Computed values

We ran r2SCAN on amorphous Co0.51B0.25Cr0.16Al0.08 alloy (remark: a learned potential made the glass) and found that its phonon entropy Sph (T = 300 K) is 2.74 k_B per atom and its zero-point energy per atom is 54.2 meV atom⁻¹.
We ran r²SCAN+rVV10 on NaCeNiSe3 (space group No. 11) and found that its energy above the hull (EAH) is 109 meV atom⁻¹, its cohesive energy Ec is 4.39 eV atom⁻¹, its N(EF) is 0.97 per eV per atom, its Sommerfeld constant without mass enhancement is 13.68 mJ/(mol K²) and its density is 4.98 g cm⁻³.
We ran PBEsol+DMFT on Ni5Al2 (space group No. 166) and found that its Sommerfeld parameter γ is 13.041 mJ/(mol K²).
We ran r2SCAN on Hf6C5O (space group No. 12) and found that its energy above the hull (EAH) is 0.0 meV atom⁻¹, its cohesive energy Ec is 8.01 eV atom⁻¹, its N(EF) is 0.18 per eV per atom, its Sommerfeld constant without mass enhancement is 5.2 mJ/(mol K²), its density is 12.81 g cm⁻³ and its formation energy per atom including spin-orbit coupling is -1.420 eV atom⁻¹.
We ran r2SCAN on Pd2PtCu9 (space group No. 123) and found that its energy above the hull (EAH) is 2 meV atom⁻¹, its cohesive energy Ec is 4.20 eV atom⁻¹, its N(EF) is 0.38 per eV per atom, its Sommerfeld constant without mass enhancement is 10.8 mJ/(mol K²), its density is 10.91 g cm⁻³ and its formation energy per atom including spin-orbit coupling is -0.115 eV atom⁻¹.
We ran r2SCAN on Y3FeSn3 (space group No. 12) and found that its energy above the hull (EAH) is 83 meV atom⁻¹, its cohesive energy Ec is 4.48 eV atom⁻¹, its N(EF) is 0.45 per eV per atom, its Sommerfeld constant without mass enhancement is 7.35 mJ/(mol K²), its density is 6.39 g cm⁻³ and its formation energy per atom including spin-orbit coupling is -0.650 eV atom⁻¹.
We ran r2SCAN on Ca2Pt7Ga12 (space group No. 174) and found that its energy above the hull (EAH) is 18 meV atom⁻¹, its cohesive energy Ec is 4.46 eV atom⁻¹, its N(EF) is 0.25 per eV per atom, its Sommerfeld constant without mass enhancement is 12.2 mJ/(mol K²), its density is 10.57 g cm⁻³ and its formation energy per atom including spin-orbit coupling is -0.726 eV atom⁻¹.
When Rb3SrCe2S6 (space group No. 12) is calculated with r²SCAN+rVV10, the energy above the hull (EAH) is 0.0 meV atom⁻¹, the cohesive energy Ec is 4.69 eV atom⁻¹, the N(EF) is 0.90 per eV per atom, the Sommerfeld constant without mass enhancement is 25.4 mJ/(mol K²) and the density is 3.85 g cm⁻³.
We ran r2SCAN on V5W2Mo5 (space group No. 12) and found that its energy above the hull (EAH) is 15 meV atom⁻¹, its cohesive energy Ec is 5.73 eV atom⁻¹, its N(EF) is 0.59 per eV per atom, its Sommerfeld constant without mass enhancement is 16.8 mJ/(mol K²), its density is 10.43 g cm⁻³ and its formation energy per atom including spin-orbit coupling is -0.105 eV atom⁻¹.
We ran r2SCAN on green phase Y-211 (BaY2CuO5) and found that its heat capacity Cv at 50 K is 32.4 J/(mol K), its heat capacity Cv at 100 K is 86.4 J/(mol K), its heat capacity Cv at 200 K is 156.6 J/(mol K), its heat capacity Cv at 298 K is 187.2 J/(mol K), its heat capacity Cv at 600 K is 214.2 J/(mol K) and its heat capacity Cv at 1000 K is 220.5 J/(mol K).
We ran r2SCAN on Sc5SiSe5 (space group No. 12) and found that its energy above the hull (EAH) is 1 meV atom⁻¹, its cohesive energy Ec is 5.16 eV atom⁻¹, its N(EF) is 0.23 per eV per atom, its Sommerfeld constant without mass enhancement is 5.9 mJ/(mol K²) and its density is 4.44 g cm⁻³.
When CaMg6NiO8 (space group No. 123) is calculated with r²SCAN+U, the phonon entropy at 50 K is 3 J/(mol K), the phonon entropy at 100 K is 34 J/(mol K), the phonon entropy at 200 K is 146 J/(mol K), the phonon entropy at 298 K is 254 J/(mol K), the phonon entropy at 600 K is 496 J/(mol K) and the phonon entropy at 1000 K is 691 J/(mol K).
We ran r²SCAN+rVV10 on Ba8Pd2Cu (space group No. 12) and found that its energy above the hull (EAH) is 78 meV atom⁻¹, its cohesive energy Ec is 2.96 eV atom⁻¹, its N(EF) is 0.61 per eV per atom, its Sommerfeld constant without mass enhancement is 15.7 mJ/(mol K²) and its density is 4.30 g cm⁻³.
When Ta4Nb3W (space group Pmna) is calculated with r2SCAN, the energy above the hull (EAH) is 25 meV atom⁻¹, the cohesive energy Ec is 7.40 eV atom⁻¹, the N(EF) is 1.14 per eV per atom, the Sommerfeld constant without mass enhancement is 21.44 mJ/(mol K²), the density is 13.92 g cm⁻³ and the formation energy per atom including spin-orbit coupling is -0.008 eV atom⁻¹.
When MgY3N (space group No. 221) is calculated with PBEsol, the minimum optical phonon frequency ω_min at the Γ point (imaginary modes negative) is 118.2 1/cm, the orientation-averaged linear thermal expansion coefficient αL(300 K) is 8.964 10⁻⁶/K, the Grüneisen parameter at 300 K is 1.184, the constant-pressure heat capacity (Cp) at 300 K is 119.20 J/(mol K) and the S at 298.15 K is 159.90 J/(mol K).
When Mo6AlSi (space group No. 200) is calculated with PBEsol+DMFT, the Sommerfeld parameter γ is 10.256 mJ/(mol K²).
We ran PBEsol+DMFT on ErCoCu (space group No. 74) and found that its Sommerfeld parameter γ is 9.147 mJ/(mol K²).
We ran r2SCAN on ScZrZn2 (space group P4/mmm) and found that its energy above the hull (EAH) is 7 meV atom⁻¹, its cohesive energy Ec is 3.52 eV atom⁻¹, its N(EF) is 0.61 per eV per atom, its Sommerfeld constant without mass enhancement is 5.80 mJ/(mol K²) and its density is 6.03 g cm⁻³.
Measurements on Cu3AsS4 (phase not stated) find a heat capacity of 201 J/(mol K) (298 K). When Cu3AsS4 (space group P-43m) is calculated with r2SCAN, the heat capacity Cv at 50 K is 53.6 J/(mol K), the heat capacity Cv at 100 K is 112.0 J/(mol K), the heat capacity Cv at 200 K is 166.4 J/(mol K), the heat capacity Cv at 298 K is 183.2 J/(mol K), the heat capacity Cv at 600 K is 195.2 J/(mol K) and the heat capacity Cv at 1000 K is 197.6 J/(mol K).
When Fe-doped CuSn (Fe on 5/10 Cu sites) is calculated with r2SCAN (remark: it fails the test of stability), the volume change vs. the unreacted elements is -4.53 %, the formation energy is 0.0546 eV/atom and the E_hull (compound itself excluded from the hull) is 0.081 eV/atom.
We ran r2SCAN on Ag6ZrF12 (space group No. 148) and found that its phonon entropy at 50 K is 114 J/(mol K), its phonon entropy at 100 K is 279 J/(mol K), its phonon entropy at 200 K is 524 J/(mol K), its phonon entropy at 298 K is 692 J/(mol K), its phonon entropy at 600 K is 1007 J/(mol K) and its phonon entropy at 1000 K is 1246 J/(mol K).
When BaAsN (space group No. 12) is calculated with r²SCAN+rVV10, the energy above the hull (EAH) is 87 meV atom⁻¹, the cohesive energy Ec is 4.18 eV atom⁻¹, the N(EF) is 0.49 per eV per atom, the Sommerfeld constant without mass enhancement is 3.45 mJ/(mol K²) and the density is 4.57 g cm⁻³.
When Ca2Ge3O8 (space group No. 12) is calculated with r2SCAN, the heat capacity Cv at 50 K is 21 J/(mol K), the heat capacity Cv at 100 K is 78 J/(mol K), the heat capacity Cv at 200 K is 178 J/(mol K), the heat capacity Cv at 298 K is 237 J/(mol K), the heat capacity Cv at 600 K is 296 J/(mol K) and the heat capacity Cv at 1000 K is 313 J/(mol K).
When La2MgAg (space group No. 123) is calculated with r2SCAN, the energy above the hull (EAH) is 55 meV atom⁻¹, the cohesive energy Ec is 3.26 eV atom⁻¹, the N(EF) is 1.01 per eV per atom, the Sommerfeld constant without mass enhancement is 9.48 mJ/(mol K²) and the density is 5.76 g cm⁻³.